compound, symmetry, theory, result
ordered Cd0.6Zn0.4S0.8Te0.2, R3m, HISS, "cell volume V (hexagonal axes, 30 atoms) 736.9 Å³; volume per atom 24.56 Å³"
AgHg2InSe4, I-42m, PBEsol, cell volume V 448.9 Å³; number of formula units Z 2; volume per atom 28.05 Å³
BaNiS2, P4/nmm, PET-MAD-S 1.6 (machine-learned potential), cell volume V (Z = 2) 172.9 Å³
Na3Li2RuO4, C2, HSE06, cell volume V (20 atoms) 262.3 Å³
defect chalcopyrite CdAl2Se4, -, PET-OMat-S (machine-learned potential), cell volume V (14 atoms) 375.6 Å³
Pr2SnGe2, P4/mbm, MACE-MPA-0 (machine-learned potential), cell volume V (10 atoms) 255.5 Å³
Sc3In3Ga2N8, P2/m, PBEsol, cell volume V 180.5 Å³; number of formula units Z 1
HgAl2SnS6, P-4, r²SCAN+rVV10, cell volume V 468.4 Å³; number of formula units Z 2; volume per atom 23.42 Å³